Simulation summary

Within r²SCAN, orthorhombic CuZrTiSe4 (copper zirconium titanium selenide) [Imma] is found to have a Pugh's ratio B/G of 2.50, a longitudinal sound velocity vL of 4.53 km s⁻¹, a vt of 2.31 km s⁻¹, an average speed of sound of 2.59 km s⁻¹, a Debye temperature θD of 275 K and a κL,min of 0.65 W/(m·K).
Within r²SCAN, hexagonal Ti5CuSb3 (titanium copper antimonide) [P63/mcm] (remark: metallic, and in good metals electrons carry most of the heat) is found to have a Pugh's ratio B/G of 1.69, a longitudinal sound velocity vL of 5.71 km s⁻¹, a vt of 3.29 km s⁻¹, an average speed of sound of 3.65 km s⁻¹, a Debye temperature θD of 419 K and a κL,min of 1.0 W/(m·K).
cuspidine-type Nd4Al2O9 was studied in r²SCAN, where its Pugh's ratio B/G equals 2.07, its longitudinal sound velocity vL equals 6.09 km s⁻¹, its vt equals 3.30 km s⁻¹, its average speed of sound equals 3.68 km s⁻¹, its Debye temperature θD equals 444 K and its κL,min equals 1.2 W/(m·K).
tetragonal Au2SiTe4 [I-42m] was studied in r2SCAN+rVV10 (remark: metallic, and in good metals electrons carry most of the heat), where its Pugh's ratio B/G equals 3.81, its longitudinal sound velocity vL equals 2.66 km s⁻¹, its vt equals 1.17 km s⁻¹, its average speed of sound equals 1.32 km s⁻¹, its Debye temperature θD equals 128 K and its κL,min equals 0.29 W/(m·K).
Within r²SCAN, orthorhombic Zr-Co-Ru compound Zr6Co5Ru [Cmmm] (remark: metallic, and in good metals electrons carry most of the heat) is found to have a Pugh's ratio B/G of 2.08, a longitudinal sound velocity vL of 5.45 km s⁻¹, a vt of 2.95 km s⁻¹, an average speed of sound of 3.29 km s⁻¹, a Debye temperature θD of 384 K and a κL,min of 0.97 W/(m·K).
triclinic C8H9NO9Zn [P-1] was studied in r2SCAN+rVV10, where its Pugh's ratio B/G equals 2.12, its longitudinal sound velocity vL equals 4.61 km s⁻¹, its vt equals 2.48 km s⁻¹, its average speed of sound equals 2.77 km s⁻¹, its Debye temperature θD equals 394 K and its κL,min equals 1.2 W/(m·K).
Within r²SCAN, tetragonal Sc-Mg-Au compound Sc4Mg3Au [P4/mmm] (remark: metallic, and in good metals electrons carry most of the heat) is found to have a Pugh's ratio B/G of 1.82, a longitudinal sound velocity vL of 5.02 km s⁻¹, a vt of 2.83 km s⁻¹, an average speed of sound of 3.15 km s⁻¹, a Debye temperature θD of 334 K and a κL,min of 0.76 W/(m·K).
Within r2SCAN+rVV10, rhombohedral AgAu3S2 (silver gold sulfide) [R-3m] is found to have a Pugh's ratio B/G of 6.67, a longitudinal sound velocity vL of 2.46 km s⁻¹, a vt of 0.87 km s⁻¹, an average speed of sound of 0.99 km s⁻¹, a Debye temperature θD of 104 K and a κL,min of 0.29 W/(m·K).
Within r2SCAN+rVV10, SbAsP2 [Cm] is found to have a Pugh's ratio B/G of 1.48, a longitudinal sound velocity vL of 3.55 km s⁻¹, a vt of 2.11 km s⁻¹, an average speed of sound of 2.34 km s⁻¹, a Debye temperature θD of 244 K and a κL,min of 0.53 W/(m·K).
Within r²SCAN, cubic Nb-Mn-Rh compound NbMn4Rh [F-43m] (remark: metallic, and in good metals electrons carry most of the heat) is found to have a Pugh's ratio B/G of 1.18, a longitudinal sound velocity vL of 5.05 km s⁻¹, a vt of 3.19 km s⁻¹, an average speed of sound of 3.51 km s⁻¹, a Debye temperature θD of 433 K and a κL,min of 1.1 W/(m·K).
Nb3Mn8In [Cm] was studied in r²SCAN (remark: metallic, and in good metals electrons carry most of the heat), where its Pugh's ratio B/G equals 1.09, its longitudinal sound velocity vL equals 5.04 km s⁻¹, its vt equals 3.23 km s⁻¹, its average speed of sound equals 3.55 km s⁻¹, its Debye temperature θD equals 429 K and its κL,min equals 1.1 W/(m·K).
TiPd12Au3 [P4/mmm] was studied in r²SCAN (remark: metallic, and in good metals electrons carry most of the heat), where its Pugh's ratio B/G equals 3.54, its longitudinal sound velocity vL equals 4.37 km s⁻¹, its vt equals 1.98 km s⁻¹, its average speed of sound equals 2.23 km s⁻¹, its Debye temperature θD equals 267 K and its κL,min equals 0.75 W/(m·K).